Calculated properties

* triclinic aluminum vanadium oxide AlVO3 (P-1): r²SCAN+U principal component of the electric field gradient at the aluminum site 0.65 ×10²¹ V/m², EFG asymmetry (Al) 0.37, magnitude of C_Q(Al) 2.31 MHz, frequency of the uppermost Al NQR line 0.676 MHz, principal component of the electric field gradient at the vanadium site 7.24 ×10²¹ V/m², EFG asymmetry (V) 0.64
* monoclinic C30H32Cl2Cu2N6O2S2 (C2/m): r²SCAN+rVV10 principal component of the electric field gradient at the copper site 6.97 ×10²¹ V/m², EFG asymmetry (Cu) 0.76, magnitude of C_Q(Cu) 37.1 MHz, frequency of the uppermost Cu NQR line 20.3 MHz, principal component of the electric field gradient at the oxygen site 16.1 ×10²¹ V/m², EFG asymmetry (O) 0.34
* cubic cobalt gold sulfide Co2AuS4 (Fd-3m): r²SCAN principal component of the electric field gradient at the cobalt site -1.26 ×10²¹ V/m², EFG asymmetry (Co) 0.00, magnitude of C_Q(Co) 12.8 MHz, frequency of the uppermost Co NQR line 2.74 MHz, principal component of the electric field gradient at the gold site 0.00 ×10²¹ V/m², principal component of the electric field gradient at the sulfur site 4.19 ×10²¹ V/m²
* tetragonal Nb-Cr-Pd compound NbCrPd14 (P4/mmm): r²SCAN principal component of the electric field gradient at the niobium site -2.21 ×10²¹ V/m², EFG asymmetry (Nb) 0.00, magnitude of C_Q(Nb) 17.1 MHz, frequency of the uppermost Nb NQR line 2.84 MHz, principal component of the electric field gradient at the chromium site 1.97 ×10²¹ V/m², EFG asymmetry (Cr) 0.00
* Sr5Ca3MnFe7O24 (Cm): r²SCAN+U principal component of the electric field gradient at the manganese site -0.28 ×10²¹ V/m², EFG asymmetry (Mn) 0.64, magnitude of C_Q(Mn) 2.23 MHz, frequency of the uppermost Mn NQR line 0.626 MHz
* Ca2Ni3RhGe4 (P-4m2): r²SCAN principal component of the electric field gradient at the calcium site 0.68 ×10²¹ V/m², EFG asymmetry (Ca) 0.23, magnitude of C_Q(Ca) 0.671 MHz, frequency of the uppermost Ca NQR line 0.143 MHz, principal component of the electric field gradient at the rhodium site -0.91 ×10²¹ V/m², EFG asymmetry (Rh) 0.00
* monoclinic As2FrNbO8 (C2/m): r²SCAN principal component of the electric field gradient at the arsenic site -12.3 ×10²¹ V/m², EFG asymmetry (As) 0.16, magnitude of C_Q(As) 92.6 MHz, frequency of the uppermost As NQR line 46.5 MHz
* monoclinic lithium calcium gadolinium sulfide LiCaGdS3 (C2/m): r²SCAN principal component of the electric field gradient at the lithium site -0.137 ×10²¹ V/m², EFG asymmetry (Li) 0.37, magnitude of C_Q(Li) 0.132 MHz, frequency of the uppermost Li NQR line 0.068 MHz, principal component of the electric field gradient at the calcium site 1.32 ×10²¹ V/m², EFG asymmetry (Ca) 0.91
* RbTl(H2PO4)2 (P21): r²SCAN principal component of the electric field gradient at the rubidium site 3.43 ×10²¹ V/m², EFG asymmetry (Rb) 0.74, magnitude of C_Q(Rb) 11.1 MHz, frequency of the uppermost Rb NQR line 6.03 MHz, principal component of the electric field gradient at the thallium site 6.01 ×10²¹ V/m², EFG asymmetry (Tl) 0.44
* monoclinic niobium cobalt boride Nb2Co3B2 (C2/m): r²SCAN principal component of the electric field gradient at the niobium site 5.16 ×10²¹ V/m², EFG asymmetry (Nb) 0.45, magnitude of C_Q(Nb) 39.9 MHz, frequency of the uppermost Nb NQR line 6.55 MHz, principal component of the electric field gradient at the boron site 0.28 ×10²¹ V/m², EFG asymmetry (B) 0.27
* orthorhombic Na2PbSeTe (Cmcm): r²SCAN+rVV10 principal component of the electric field gradient at the sodium site -0.63 ×10²¹ V/m², EFG asymmetry (Na) 0.24, magnitude of C_Q(Na) 1.60 MHz, frequency of the uppermost Na NQR line 0.806 MHz, principal component of the electric field gradient at the lead site -5.15 ×10²¹ V/m², EFG asymmetry (Pb) 0.54
* monoclinic S2SbTi (C2/c): r²SCAN principal component of the electric field gradient at the titanium site -3.05 ×10²¹ V/m², EFG asymmetry (Ti) 0.30, magnitude of C_Q(Ti) 18.2 MHz, frequency of the uppermost Ti NQR line 3.87 MHz, principal component of the electric field gradient at the antimony site 28.8 ×10²¹ V/m², EFG asymmetry (Sb) 0.10
* triclinic Cs2GeLi2S4 (P-1): r²SCAN+rVV10 principal component of the electric field gradient at the germanium site -4.80 ×10²¹ V/m², EFG asymmetry (Ge) 0.53, magnitude of C_Q(Ge) 22.8 MHz, frequency of the uppermost Ge NQR line 3.70 MHz
* La6Pt13Zn4 (Im-3m): r²SCAN principal component of the electric field gradient at the lanthanum site 12.2 ×10²¹ V/m², EFG asymmetry (La) 0.00, magnitude of C_Q(La) 60.6 MHz, frequency of the uppermost La NQR line 13.0 MHz, principal component of the electric field gradient at the zinc site 10.6 ×10²¹ V/m², EFG asymmetry (Zn) 0.00
* orthorhombic Co-Ni-Rh compound Co3Ni3Rh2 (Pmmn): r²SCAN principal component of the electric field gradient at the rhodium site -1.21 ×10²¹ V/m², EFG asymmetry (Rh) 0.76
* orthorhombic Mn2O7Si2 (Cmcm): r²SCAN+U principal component of the electric field gradient at the silicon site 3.48 ×10²¹ V/m², EFG asymmetry (Si) 0.79